First-principles data

We ran HSE06 on Cl5 O1 Rb2 W1 in I4mm and found that its calculated bandgap energy is 2.72 eV.

We ran HSE06 on the (100) surface of Sr2Ag2In in C2/c (20.5 Å film) and found that its calculated bandgap energy is 0.00 eV.

We ran HSE06 on Al5 Ga2 P7 in R3m and found that its calculated bandgap energy is 2.13 eV.

We ran MS1 on Mg2 Si2 Y1 in I4/mmm and found that its density of electronic states g(E) within roughly 0.2 eV on either side of the Fermi level is 0.422 states/eV per atom.

We ran HSE06 on a random alloy of HgS0.5Te0.5 in P3221 and found that its calculated band gap including spin-orbit coupling is 1.47 eV, its calculated Eg^dir is 1.65 eV and its calculated Eg bowing factor is 0.50 eV.

We ran r2SCAN on a (100)-oriented surface of As3 Cd2 Ge2 P1 in C2 and found that its surface energy σ is 0.69 J/m^2.

We ran r²SCAN+rVV10 with HSE06 band edges on Fm-3m PtIn2(110) on P-4m2 InGaSb2(100) [zincblende (110)] (remark: this method failed a lab check: a barrier's change between two metals on one substrate) and found that its n-SBH is 0.0327 eV and its p-SBH is 0.0798 eV.

We ran HSE06 on an O vacancy defect (VO) in Ba1 Be2 O7 Si2 in Pmn2_1 (4b position, fractional coordinates 0.13, 0.73, 0.86) and found that its charge-state transition level (0/2+) referenced to the VBM is 3.64 eV and its charge-state transition level (0/2+) under the CBM is 4.00 eV.

When C12H7CuN6O2 in P2_1 is calculated with r²SCAN+rVV10, the stiffness coefficient c46 is -1.5 GPa.

When SiGe(001) with a HfRh3 overlayer is calculated with r²SCAN with HSE06 band edges (remark: this method failed its lab check), the n-SBH is 0.74 eV and the p-SBH is 0.30 eV.

When In substituting for Ag (InAg) in Ag1 Au4 in I4/mmm (substituted fraction x = 1/5) is calculated with PBEsol (remark: doubtful), the substitution energy is -0.39 eV.

We ran HSE06 + SOC on the SiGe (Ge content 21.875%)/SiSn (Sn content 3.125%) heterojunction, coherently strained to (001)-oriented Si0.96875Sn0.03125 and found that its CBM of Si0.96875Sn0.03125 relative to Si0.78125Ge0.21875 is -0.096 eV, its VBM of Si0.78125Ge0.21875 relative to Si0.96875Sn0.03125 is 0.092 eV, its calculated band gap Eg of Si0.78125Ge0.21875 is 1.031 eV and its calculated band gap Eg of Si0.96875Sn0.03125 is 1.027 eV.

When Bi4 In1 Te7 in P-3m1 is calculated with r²SCAN+rVV10, the magnetic moment is 0.00 μ_B/atom.

We ran r²SCAN+rVV10 on hexagonal LiPd(10-10) on a monoclinic Ga2O3(100) substrate (remark: this method failed a lab check: work of separation) and found that its interfacial work of separation is 0.89 J/m^2.

When ordered Mg0.5Hg0.5S in Pna2_1 (evaluated at temperature T = 300 K) is calculated with r2SCAN, the frequency below which phonons contribute 50% of κL in 100 nm grains is 44 cm⁻¹ and the frequency below which phonons contribute 90% of κL in 100 nm grains is 257 cm⁻¹.

We ran r²SCAN+rVV10 on Ca2 Pt1 Sb1 in P2_1/m and found that its average interband ε₂ between 800 and 2500 nm is 9.4.

When Hf2 O7 V2 in C2/m is calculated with MS0, the calculated bandgap energy is 1.53 eV.

When Al1 Cu1 Sr1 Zn2 in Imm2 is calculated with r2SCAN, the Sr 4d partial density of states at the Fermi level per eV per Sr atom is 0.84, the Cu 3d partial density of states at the Fermi level per eV per Cu atom is 0.099, the Zn 3d partial density of states at the Fermi level per eV per Zn atom is 0.010 and the Al 3p partial density of states at the Fermi level per eV per Al atom is 0.66.

When Rh1 Sc6 Sn2 in P-62m is calculated with r2SCAN, the magnetic polarization J is 0.17 T and the spin polarization of the density of states at the Fermi level is 39 %.

When monoclinic ZnWO4(010) on a tetragonal SnO2(100) substrate, fit 2 is calculated with r²SCAN+rVV10, the interfacial work of separation is 0.890 J/m^2, the d_min (film–substrate) is 1.94 Å and the potential step due to the interface dipole is -1.08 eV.

We ran PET-MAD-S 1.6 (machine-learned potential) on Bi1 Mg2 P2 Pb2 Sb1 Sr2 in Cm (remark: without LO-TO splitting) and found that its maximum zone-center phonon frequency (no LO-TO splitting) is 275 cm⁻¹.

We ran PBEsol on the (001) surface of PdAu2Cu2Zn2 in C2/m (12.5 Å film) and found that its surface energy σ is 1.54 J/m^2.

We ran r²SCAN+rVV10 on MgMoO4 (magnesium molybdate) in C2/c and found that its min. NN distance for Mo is 1.738 Å.

We ran r²SCAN+rVV10 shifted to the HSE06 gap on C6H5F in P4_32_12 and found that its RI at 589 nm (polarization ⊥ c) is 1.81 and its refractive index along the c axis at 589 nm is 1.68.